Simulation summary

## Au4PdZr [C2/m]
r2SCAN results
⟨q_Bader⟩(Zr): 1.85 e
⟨q_Bader⟩(Pd): -0.18 e
⟨q_Bader⟩(Au): -0.42 e

## MgNi2Zn [Fm-3m]
r2SCAN results
ε2 at 3 eV excluding the intraband (Drude) term: 8.1
ε2 at 5 eV excluding the intraband (Drude) term: 5.5

## Al2CuPt [Cmme]
r2SCAN+rVV10 results
electronic density of states near the Fermi level (within about 0.2 eV): 0.198 states/eV per atom

## BiNaO6SnSr [F-43m]
PBEsol results
remark: doubtful
electronic density of states near the Fermi level (within about 0.2 eV): 0.271 states/eV per atom